Q: What does r²SCAN give for Ni$_{2}$VSi$_{3}$ in P$\bar{4}$m2?
A: The volume of the unit cell (Z = 1) is 79.26 Å³ and the volume per atom is 13.21 Å³.

Task: estimate the PBE+D3(BJ) result for InBNP in P3m1.
Answer: volume of the unit cell (Z = 1) 64.21 Å³ and volume per atom 16.05 Å³

Task: estimate the r²SCAN+rVV10 result for Ca$_{5}$N$_{3}$ in C2/c.
Answer: volume of the unit cell (32 atoms) 625.0 Å³ and volume per atom 19.53 Å³

Task: estimate the r²SCAN+SOC result for CuAuAgIn in P4$_{2}$/mmc.
Answer: volume of the unit cell (8 atoms) 134.8 Å³

Task: estimate the r²SCAN+rVV10 result for C$_{9}$H$_{19}$NO$_{7}$ in P1.
Answer: volume of the unit cell (36 atoms) 279.7 Å³

Q: What does vdW-DF-C09 give for MgTiSe$_{3}$ in P4mm?
A: The volume of the unit cell (5 atoms) is 135.7 Å³.

Task: estimate the MACE-MPA-0 (machine-learned potential) result for YZrPt$_{6}$ in P4/mmm.
Answer: volume of the unit cell 137.4 Å³ and number of formula units Z 1

Q: What does LDA give for CrS in P6$_{3}$/mmc (remark: not the ground state; doubtful: it relaxed to a cell whose proportions differ from the given one's by over 8%)?
A: The volume of the unit cell (Z = 2) is 47.63 Å³ and the volume per atom is 11.91 Å³.

Task: estimate the r²SCAN result for SrNd2O4 in Pnma.
Answer: volume of the unit cell 445.8 Å³ and number of formula units Z 4

Task: estimate the r²SCAN result for α-Sc.
Answer: volume of the unit cell (2 atoms) 49.97 Å³

Q: What does PBEsol give for Ag4CaP2 in R-3m?
A: The volume of the unit cell (hexagonal axes) is 378.8 Å³ and the number of formula units Z is 3.

Q: What does r²SCAN+U+rVV10 give for NiCrF$_{7}$ in I4/m?
A: The volume of the unit cell (72 atoms) is 831.6 Å³.

Q: What does r²SCAN give for Zr$_{5}$ReOs$_{4}$ in C2/m?
A: The volume of the unit cell (20 atoms) is 351.4 Å³.

Q: What does r²SCAN give for LaCo$_{3}$Ga$_{2}$ in P6/mmm?
A: The volume of the unit cell is 279.7 Å³ and the number of formula units Z is 3.

Task: estimate the r²SCAN+D3(BJ) result for CHN$_{5}$O$_{3}$ in Cc.
Answer: volume of the unit cell (Z = 4) 435.9 Å³

Task: estimate the r²SCAN+rVV10 result for NiRhTe$_{4}$ in C2/m.
Answer: volume of the unit cell 281.6 Å³ and number of formula units Z 2